{"compound": "BiAlTi6", "space_group": "Amm2", "method": "DFT (r2SCAN)", "electric field gradient V_zz at Al [×10²¹ V/m²]": 0.55, "electric field gradient asymmetry η at the aluminum nucleus": 0.73, "size of the Al NMR quadrupolar coupling C_Q [MHz]": 1.96, "Al NQR frequency ν_NQR (highest line) [MHz]": 0.542, "electric field gradient V_zz at Bi [×10²¹ V/m²]": 9.78, "electric field gradient asymmetry η at the bismuth nucleus": 0.39}
{"compound": "elpasolite AlNaRb2F6", "method": "DFT (r2SCAN)", "electric field gradient V_zz at Rb [×10²¹ V/m²]": 0.00, "electric field gradient V_zz at Na [×10²¹ V/m²]": 0.00, "electric field gradient V_zz at Al [×10²¹ V/m²]": 0.00, "electric field gradient V_zz at F [×10²¹ V/m²]": 6.56, "electric field gradient asymmetry η at the fluorine nucleus": 0.00}
{"compound": "GaIr3Y4", "space_group": "Pmm2", "method": "DFT (r2SCAN)", "electric field gradient V_zz at Ga [×10²¹ V/m²]": 8.28, "electric field gradient asymmetry η at the gallium nucleus": 0.55, "size of the Ga NMR quadrupolar coupling C_Q [MHz]": 34.3, "Ga NQR frequency ν_NQR (highest line) [MHz]": 18.0}
{"compound": "MnNaBr2Cl", "space_group": "Cmcm", "method": "r2SCAN+U+rVV10", "electric field gradient V_zz at Cl [×10²¹ V/m²]": 7.15, "electric field gradient asymmetry η at the chlorine nucleus": 0.73, "size of the Cl NMR quadrupolar coupling C_Q [MHz]": 14.1, "Cl NQR frequency ν_NQR (highest line) [MHz]": 7.67}
{"compound": "NdKP4O12", "space_group": "P2_1", "method": "DFT (r2SCAN)", "electric field gradient V_zz at K [×10²¹ V/m²]": 2.21, "electric field gradient asymmetry η at the potassium nucleus": 0.66, "size of the K NMR quadrupolar coupling C_Q [MHz]": 3.23, "K NQR frequency ν_NQR (highest line) [MHz]": 1.73}
{"compound": "Ti2MnNiPt2Ga2", "space_group": "P-4m2", "method": "DFT (r2SCAN)", "electric field gradient V_zz at Ti [×10²¹ V/m²]": -1.53, "size of the Ti NMR quadrupolar coupling C_Q [MHz]": 9.15, "Ti NQR frequency ν_NQR (highest line) [MHz]": 1.96, "electric field gradient V_zz at Mn [×10²¹ V/m²]": 0.96}
{"compound": "CaAg2Ga", "space_group": "Pnma", "method": "DFT (r2SCAN)", "electric field gradient V_zz at Ga [×10²¹ V/m²]": 4.87, "electric field gradient asymmetry η at the gallium nucleus": 0.03, "size of the Ga NMR quadrupolar coupling C_Q [MHz]": 20.1, "Ga NQR frequency ν_NQR (highest line) [MHz]": 10.1}
{"compound": "AgSrSF", "space_group": "P4/nmm", "method": "DFT (r2SCAN)", "electric field gradient V_zz at Ag [×10²¹ V/m²]": -1.47, "electric field gradient asymmetry η at the silver nucleus": 0.00, "electric field gradient V_zz at Sr [×10²¹ V/m²]": 2.36, "electric field gradient asymmetry η at the strontium nucleus": 0.00, "size of the Sr NMR quadrupolar coupling C_Q [MHz]": 17.4, "Sr NQR frequency ν_NQR (highest line) [MHz]": 2.91}
{"compound": "SnIrY2", "space_group": "P2_1/m", "method": "DFT (r2SCAN)", "electric field gradient V_zz at Sn [×10²¹ V/m²]": 15.2, "electric field gradient asymmetry η at the tin nucleus": 0.25}
{"compound": "Sc3Ta2WC6", "space_group": "C2/m", "method": "DFT (r2SCAN)", "electric field gradient V_zz at Ta [×10²¹ V/m²]": -11.5, "electric field gradient asymmetry η at the tantalum nucleus": 0.00, "size of the Ta NMR quadrupolar coupling C_Q [MHz]": 880, "Ta NQR frequency ν_NQR (highest line) [MHz]": 189, "electric field gradient V_zz at W [×10²¹ V/m²]": -8.87, "electric field gradient asymmetry η at the tungsten nucleus": 0.03}
{"compound": "BaBe2P2O8", "space_group": "P-3m1", "method": "DFT (r2SCAN)", "electric field gradient V_zz at Ba [×10²¹ V/m²]": 8.40, "electric field gradient asymmetry η at the barium nucleus": 0.00, "size of the Ba NMR quadrupolar coupling C_Q [MHz]": 47.9, "Ba NQR frequency ν_NQR (highest line) [MHz]": 24.0, "electric field gradient V_zz at Be [×10²¹ V/m²]": -0.008, "electric field gradient asymmetry η at the beryllium nucleus": 0.00}
{"compound": "NaZn(CO3)(OH)", "space_group": "Pc", "method": "DFT (r2SCAN)", "electric field gradient V_zz at C [×10²¹ V/m²]": 2.94, "electric field gradient asymmetry η at the carbon nucleus": 0.14}
{"compound": "HgFr2Cl2F2", "space_group": "I4/mmm", "method": "r2SCAN+rVV10", "electric field gradient V_zz at Fr [×10²¹ V/m²]": 10.7, "electric field gradient asymmetry η at the francium nucleus": 0.00, "electric field gradient V_zz at Cl [×10²¹ V/m²]": 15.2, "electric field gradient asymmetry η at the chlorine nucleus": 0.00, "size of the Cl NMR quadrupolar coupling C_Q [MHz]": 30.0, "Cl NQR frequency ν_NQR (highest line) [MHz]": 15.0}
{"compound": "Ru4CrTa5", "space_group": "P4/mmm", "method": "DFT (r2SCAN)", "electric field gradient V_zz at Cr [×10²¹ V/m²]": 3.63, "electric field gradient asymmetry η at the chromium nucleus": 0.00, "size of the Cr NMR quadrupolar coupling C_Q [MHz]": 13.2, "Cr NQR frequency ν_NQR (highest line) [MHz]": 6.58}
{"compound": "N2H8MgF4", "space_group": "P2_1/c", "method": "r2SCAN+rVV10", "electric field gradient V_zz at N [×10²¹ V/m²]": 0.48, "electric field gradient asymmetry η at the nitrogen nucleus": 0.77, "size of the N NMR quadrupolar coupling C_Q [MHz]": 0.235, "N NQR frequency ν_NQR (highest line) [MHz]": 0.222, "electric field gradient V_zz at Mg [×10²¹ V/m²]": -0.35, "electric field gradient asymmetry η at the magnesium nucleus": 0.40}
{"compound": "Au5Sr4Ge2", "space_group": "P2/m", "method": "DFT (r2SCAN)", "electric field gradient V_zz at Ge [×10²¹ V/m²]": 3.29, "size of the Ge NMR quadrupolar coupling C_Q [MHz]": 15.6, "Ge NQR frequency ν_NQR (highest line) [MHz]": 2.58}